Calculated properties

DFT (r2SCAN) gives the (10-10) surface of Y2RuIn3 (P63/mmc) (5.0 Å film) a mean nearest-neighbor separation of 2.985 Å, an extent of the slab's atomic coordinates along the surface normal of 3.718 Å and a smallest interatomic separation of 2.826 Å. DFT (r2SCAN) gives the (10-10) surface of Y3Rh2Au3 (P-62m) (18.5 Å film) a mean nearest-neighbor separation of 2.810 Å, an extent of the slab's atomic coordinates along the surface normal of 16.98 Å and a smallest interatomic separation of 2.736 Å. DFT (r2SCAN) gives the (112̄0) surface plane of PdAs₂O₆ (palladium(II) metaarsenate) (P3̄1m, #162) (slab thickness = 9.8 Å) a mean nearest-neighbor separation of 1.822 Å, an extent of the slab's atomic coordinates along the surface normal of 9.081 Å and a smallest interatomic separation of 1.696 Å. DFT-PBEsol predicts that Lu3FeSb (P4/mmm) (on the lattice of La3FeSb) (remark: doubtful) has a mean nearest-neighbor separation of 2.784 Å and an average distance from the Lu site to the atoms in its nearest-neighbour shell of 2.582 Å. hybrid DFT (HSE06) gives MgCdHg2Se4 (I-42m) (+1.6% uniaxial strain along [100], other dimensions held) a mean nearest-neighbor separation of 2.630 Å, a d_min(Mg–first shell) of 2.599 Å and a distance from Mg to its farthest first-shell neighbor of 2.599 Å. r2SCAN+D3(BJ) predicts that 1T-titanium(IV) telluride (P3̄m1, #164) (+1.5% shear, axes [11̄00] and [112̄0]) has a mean nearest-neighbor separation of 2.754 Å, a d_min(Ti–first shell) of 2.754 Å and a distance from Ti to its farthest first-shell neighbor of 2.767 Å. hybrid DFT (HSE06) predicts that AgCdPS4 (I-4) (on the lattice of NaCdPS4) has a mean nearest-neighbor separation of 2.217 Å and a mean bond length between the Ag site and its 4 nearest neighbours of 2.646 Å. DFT (r2SCAN) predicts that YNbO₄ (yttrium orthoniobate) (I4₁/amd, #141) (at the lattice parameters of YVO₄) has a mean nearest-neighbor separation of 1.880 Å and a mean bond length between the Nb site and its 4 nearest neighbours of 1.813 Å. DFT-PBEsol gives the cadmium lead selenide CdPb₄Se₅ (I4/mmm, #139) (at the lattice parameters of CdSn₄Se₅) a mean nearest-neighbor separation of 2.859 Å and a mean bond length between the Pb site and its 6 nearest neighbours of 2.966 Å. DFT (r2SCAN) gives the yttrium cobalt aluminum silicide Y₃CoAl₃Si₂ (P6̄2m, #189) (+1.5% shear, axes [0001] and [11̄00]) a mean nearest-neighbor separation of 2.679 Å, a d_min(Co–first shell) of 2.586 Å and a distance from Co to its farthest first-shell neighbor of 2.775 Å. DFT (r2SCAN) gives RhNi3 (I4/mmm) (on the lattice of CoNi3) a mean nearest-neighbor separation of 2.451 Å and a mean bond length between the Rh site and its 12 nearest neighbours of 2.462 Å. rVV10 predicts that Ti₂Sn₃S₇Se₃ (P3m1, #156) (uniaxial strain ε = -1.5% along [112̄0]) (remark: doubtful: the cells may differ in a second way, such as a distortion that only some of them made, so their differences needn't come from the stated change) has a mean nearest-neighbor separation of 2.560 Å and a d_min(S–first shell) of 2.432 Å. DFT-PBEsol predicts that ZnAl₂SiN₄ (I4̄2m, #121) (at the lattice parameters of ZnAl₂GeN₄) has a mean nearest-neighbor separation of 1.852 Å and a mean bond length between the Si site and its 4 nearest neighbours of 1.779 Å. DFT-PBEsol gives the (110) surface of Cr2Mn3Al (P4/mmm) (4.0 Å film) (remark: doubtful) a mean nearest-neighbor separation of 2.341 Å, an extent of the slab's atomic coordinates along the surface normal of 2.962 Å and a smallest interatomic separation of 2.275 Å. DFT (r2SCAN) predicts that the (101̄0) surface plane of IrRh₂NiAl₄ intermetallic (R3̄m, #166) (slab thickness = 4.8 Å) has a mean nearest-neighbor separation of 2.458 Å, an extent of the slab's atomic coordinates along the surface normal of 3.632 Å and a smallest interatomic separation of 2.383 Å. r2SCAN+rVV10 gives SnGeO₃ (R3̄, #148) (ε = +2% along [112̄0], all other strain components zero) a mean nearest-neighbor separation of 1.942 Å, a d_min(O–first shell) of 1.891 Å and a distance from O to its farthest first-shell neighbor of 1.909 Å. DFT-PBEsol gives the rubidium iron iodide RbFeI₃ (P6₃/mmc, #194) (AFM ↑↓↑↓) a mean nearest-neighbor separation of 3.016 Å. DFT (r2SCAN) predicts that the (010) surface of BaNiF4 (Cmc21) (7.2 Å film) has a mean nearest-neighbor separation of 2.088 Å, an extent of the slab's atomic coordinates along the surface normal of 5.502 Å and a smallest interatomic separation of 1.934 Å. DFT (r2SCAN) gives TaAgNiCu intermetallic (I4̄m2, #119) (at the lattice parameters of TaRhNiCu) a mean nearest-neighbor separation of 2.637 Å and a mean bond length between the Ag site and its 12 nearest neighbours of 2.657 Å. DFT (r2SCAN) predicts that CdAsP (C2) (on the lattice of CdSbP) has a mean nearest-neighbor separation of 2.438 Å and a mean bond length between the As site and its 4 nearest neighbours of 2.630 Å. DFT (r2SCAN) gives the (112̄0) surface plane of Ta₃Cu₂Al₃ intermetallic (P3m1, #156) (slab thickness = 6.5 Å) a mean nearest-neighbor separation of 2.569 Å, an extent of the slab's atomic coordinates along the surface normal of 4.620 Å and a smallest interatomic separation of 2.438 Å. hybrid DFT (HSE06) gives Tl₂PdF₃I (Amm2, #38) (at the lattice parameters of Cs₂PdF₃I) a mean nearest-neighbor separation of 2.336 Å and a mean bond length between the Tl site and its 6 nearest neighbours of 3.102 Å. DFT (r2SCAN) predicts that the LaCoBN(1 0 0) surface (P4/nmm, #129) (slab thickness = 9.2 Å) has a mean nearest-neighbor separation of 1.868 Å, an extent of the slab's atomic coordinates along the surface normal of 7.401 Å and a smallest interatomic separation of 1.396 Å. DFT-PBEsol gives the (1 0 0) surface plane of AgCl (silver monochloride) (P4₂/mnm, #136) (slab thickness = 7.1 Å) a mean nearest-neighbor separation of 2.472 Å, an extent of the slab's atomic coordinates along the surface normal of 4.379 Å and a smallest interatomic separation of 2.447 Å. DFT (r2SCAN) gives YbNi₄Cd intermetallic (F4̄3m, #216) ((111) plane strained biaxially by -3%, remaining dimensions unchanged) a mean nearest-neighbor separation of 2.515 Å, a d_min(Yb–first shell) of 2.792 Å and a distance from Yb to its farthest first-shell neighbor of 2.977 Å. DFT-PBEsol predicts that the (0 1 0) surface plane of KCN (potassium cyanide) (Cc, #9) (slab thickness = 10.9 Å) has a mean nearest-neighbor separation of 1.708 Å, an extent of the slab's atomic coordinates along the surface normal of 8.907 Å and a smallest interatomic separation of 1.175 Å. DFT (r2SCAN) gives CsMnOSe (P4/nmm, #129) (at the lattice parameters of TlMnOSe) a mean nearest-neighbor separation of 2.382 Å and a mean bond length between the Cs site and its 8 nearest neighbours of 3.086 Å. DFT (r2SCAN) predicts that MoPSb (Cmc2₁, #36) ((100) plane strained biaxially by -2.4%, remaining dimensions unchanged) has a mean nearest-neighbor separation of 2.474 Å, a d_min(Sb–first shell) of 2.477 Å and a distance from Sb to its farthest first-shell neighbor of 2.748 Å. DFT-PBEsol predicts that a (0001)-oriented film of Ti₃Mo₂ intermetallic (≈9-Å-thick layer, film plane {111} in the underlying cubic frame, outermost Ti exchanged for Nb) has a mean nearest-neighbor separation of 2.609 Å, a thickness excluding van der Waals radii of 7.710 Å and a substituent–host nearest-neighbor distance in the film of 2.563 Å. DFT (r2SCAN) predicts that the (1 1 0) surface plane of ZrNb₂Mo intermetallic (P4/mmm, #123) (slab thickness = 4.6 Å) has a mean nearest-neighbor separation of 2.632 Å, an extent of the slab's atomic coordinates along the surface normal of 2.224 Å and a smallest interatomic separation of 2.546 Å. DFT (r2SCAN) predicts that the (11-20) surface of WC-type ZrSe (P-6m2) (15.9 Å film) has a mean nearest-neighbor separation of 2.722 Å, an extent of the slab's atomic coordinates along the surface normal of 14.77 Å and a smallest interatomic separation of 2.672 Å. hybrid DFT (HSE06) gives Mg2Zn2S3Te (R3m) (+1.5% biaxial strain in the (0001) plane, other dimensions held) a mean nearest-neighbor separation of 2.440 Å, a d_min(Zn–first shell) of 2.354 Å and a distance from Zn to its farthest first-shell neighbor of 2.465 Å.